{"formula": "Li₄V₂OF₇", "sg": "Cm, no. 8", "xc": "r2SCAN+U", "field gradient Vzz (V) [×10²¹ V/m²]": -3.24, "field gradient's asymmetry (V)": 0.88, "quadrupole coupling size (V) [MHz]": 4.07, "highest NQR line (V) [MHz]": 0.800, "field gradient Vzz (O) [×10²¹ V/m²]": 3.34, "field gradient's asymmetry (O)": 0.90}
{"formula": "Ti₈AlGe₂", "sg": "C2/m, no. 12", "xc": "r²SCAN", "field gradient Vzz (Al) [×10²¹ V/m²]": -1.43, "field gradient's asymmetry (Al)": 0.98, "quadrupole coupling size (Al) [MHz]": 5.05, "highest NQR line (Al) [MHz]": 1.34, "field gradient Vzz (Ge) [×10²¹ V/m²]": 5.30, "field gradient's asymmetry (Ge)": 0.56}
{"formula": "Sc₂Pd₂Ga", "sg": "Immm, no. 71", "xc": "r²SCAN", "field gradient Vzz (Sc) [×10²¹ V/m²]": 1.63, "field gradient's asymmetry (Sc)": 0.66, "quadrupole coupling size (Sc) [MHz]": 8.68, "highest NQR line (Sc) [MHz]": 1.78, "field gradient Vzz (Pd) [×10²¹ V/m²]": 15.6, "field gradient's asymmetry (Pd)": 0.16}
{"formula": "LiErS2", "sg": "R-3m", "xc": "r²SCAN", "field gradient Vzz (Li) [×10²¹ V/m²]": 0.02, "field gradient's asymmetry (Li)": 0.00, "quadrupole coupling size (Li) [MHz]": 0.019, "highest NQR line (Li) [MHz]": 0.010, "field gradient Vzz (S) [×10²¹ V/m²]": -0.27, "field gradient's asymmetry (S)": 0.00}
{"formula": "ZrPdAl₂", "sg": "Cmcm, no. 63", "xc": "r²SCAN", "field gradient Vzz (Zr) [×10²¹ V/m²]": -3.58, "field gradient's asymmetry (Zr)": 0.46, "quadrupole coupling size (Zr) [MHz]": 15.2, "highest NQR line (Zr) [MHz]": 4.40, "field gradient Vzz (Pd) [×10²¹ V/m²]": 6.51, "field gradient's asymmetry (Pd)": 0.33}
{"formula": "ordered W₀.₅Mo₀.₅TeSe", "sg": "P-6m2, no. 187", "xc": "r2SCAN+rVV10", "field gradient Vzz (Te) [×10²¹ V/m²]": -19.6, "field gradient's asymmetry (Te)": 0.00, "field gradient Vzz (Se) [×10²¹ V/m²]": -10.0, "field gradient's asymmetry (Se)": 0.00}
{"formula": "Y₂Rh₅GeB₂", "sg": "P4/mbm, no. 127", "xc": "r²SCAN", "field gradient Vzz (Y) [×10²¹ V/m²]": -7.29, "field gradient's asymmetry (Y)": 0.88, "field gradient Vzz (Ge) [×10²¹ V/m²]": 7.02, "field gradient's asymmetry (Ge)": 0.00, "quadrupole coupling size (Ge) [MHz]": 33.3, "highest NQR line (Ge) [MHz]": 5.54}
{"formula": "CaSn(PO₄)₂", "sg": "P-3, no. 147", "xc": "r²SCAN", "field gradient Vzz (Ca) [×10²¹ V/m²]": 0.32, "field gradient's asymmetry (Ca)": 0.00, "quadrupole coupling size (Ca) [MHz]": 0.313, "highest NQR line (Ca) [MHz]": 0.067, "field gradient Vzz (Sn) [×10²¹ V/m²]": -5.18, "field gradient's asymmetry (Sn)": 0.00}
{"formula": "KPuCl5", "sg": "C2/c", "xc": "r2SCAN+U", "field gradient Vzz (K) [×10²¹ V/m²]": -0.42, "field gradient's asymmetry (K)": 0.41, "quadrupole coupling size (K) [MHz]": 0.616, "highest NQR line (K) [MHz]": 0.317}
{"formula": "LaMg₃Pt", "sg": "P2₁/m, no. 11", "xc": "r²SCAN", "field gradient Vzz (La) [×10²¹ V/m²]": 7.26, "quadrupole coupling size (La) [MHz]": 36.2, "highest NQR line (La) [MHz]": 7.73}
{"formula": "Mn₃Pt₁₂Sb", "sg": "P4/mmm, no. 123", "xc": "r²SCAN", "field gradient Vzz (Sb) [×10²¹ V/m²]": 5.09, "field gradient's asymmetry (Sb)": 0.00, "quadrupole coupling size (Sb) [MHz]": 66.9, "highest NQR line (Sb) [MHz]": 20.1}
{"formula": "BaMgAgAl", "sg": "R3m", "xc": "r²SCAN", "field gradient Vzz (Ba) [×10²¹ V/m²]": -12.8, "field gradient's asymmetry (Ba)": 0.00, "quadrupole coupling size (Ba) [MHz]": 73.1, "highest NQR line (Ba) [MHz]": 36.6, "field gradient Vzz (Mg) [×10²¹ V/m²]": 2.90, "field gradient's asymmetry (Mg)": 0.00}
{"formula": "Dy₂FeGa₈", "sg": "P4/mmm, no. 123", "xc": "r²SCAN", "field gradient Vzz (Fe) [×10²¹ V/m²]": 0.90, "field gradient's asymmetry (Fe)": 0.00}
{"formula": "KHo₂CuSe₄", "sg": "Cmcm, no. 63", "xc": "r2SCAN+rVV10", "field gradient Vzz (K) [×10²¹ V/m²]": 0.69, "field gradient's asymmetry (K)": 0.10, "quadrupole coupling size (K) [MHz]": 1.01, "highest NQR line (K) [MHz]": 0.505, "field gradient Vzz (Cu) [×10²¹ V/m²]": 2.64, "field gradient's asymmetry (Cu)": 0.85}
{"formula": "Y2NbPt3Ge4", "sg": "P-4m2", "xc": "r²SCAN", "field gradient Vzz (Y) [×10²¹ V/m²]": 2.52, "field gradient's asymmetry (Y)": 0.83, "field gradient's asymmetry (Nb)": 0.00}
{"formula": "Ni₉Sn₂Ge", "sg": "P4/mmm, no. 123", "xc": "r²SCAN", "field gradient Vzz (Sn) [×10²¹ V/m²]": 1.02, "field gradient's asymmetry (Sn)": 0.00, "field gradient Vzz (Ge) [×10²¹ V/m²]": -1.10, "field gradient's asymmetry (Ge)": 0.00, "quadrupole coupling size (Ge) [MHz]": 5.22, "highest NQR line (Ge) [MHz]": 0.870}
{"formula": "FeMoO4F", "sg": "C2/c", "xc": "r2SCAN+U", "field gradient Vzz (F) [×10²¹ V/m²]": 11.8, "field gradient's asymmetry (F)": 0.14}
{"formula": "Rb2NaRuF6", "sg": "Fm-3m", "xc": "r²SCAN", "field gradient Vzz (F) [×10²¹ V/m²]": 11.7, "field gradient's asymmetry (F)": 0.00}
{"formula": "Tl₈Bi", "sg": "I4/mmm, no. 139", "xc": "r²SCAN", "field gradient Vzz (Bi) [×10²¹ V/m²]": -13.5, "field gradient's asymmetry (Bi)": 0.00, "quadrupole coupling size (Bi) [MHz]": 137, "highest NQR line (Bi) [MHz]": 22.9}
{"formula": "Ca6Co(CN2)2N3", "sg": "P21212", "xc": "r²SCAN", "field gradient Vzz (Co) [×10²¹ V/m²]": -1.60, "field gradient's asymmetry (Co)": 0.79, "quadrupole coupling size (Co) [MHz]": 16.2, "highest NQR line (Co) [MHz]": 3.24, "field gradient Vzz (C) [×10²¹ V/m²]": -3.87, "field gradient's asymmetry (C)": 0.07}
{"formula": "Pt₂TiSi", "sg": "Cmcm, no. 63", "xc": "r²SCAN", "field gradient Vzz (Ti) [×10²¹ V/m²]": 1.49, "field gradient's asymmetry (Ti)": 0.08, "quadrupole coupling size (Ti) [MHz]": 8.88, "highest NQR line (Ti) [MHz]": 1.90, "field gradient Vzz (Si) [×10²¹ V/m²]": -0.40}
{"formula": "TaV3Mo6", "sg": "P-1", "xc": "r²SCAN", "field gradient Vzz (Ta) [×10²¹ V/m²]": 5.27, "field gradient's asymmetry (Ta)": 0.27, "quadrupole coupling size (Ta) [MHz]": 404, "highest NQR line (Ta) [MHz]": 85.8}
{"formula": "Rh₄Sn₃P", "sg": "Pm, no. 6", "xc": "r²SCAN", "field gradient Vzz (P) [×10²¹ V/m²]": -3.42, "field gradient's asymmetry (P)": 0.86}
{"formula": "Sc₃Fe₄Ge₄", "sg": "Immm, no. 71", "xc": "r²SCAN", "field gradient Vzz (Fe) [×10²¹ V/m²]": -4.73, "field gradient's asymmetry (Fe)": 0.60}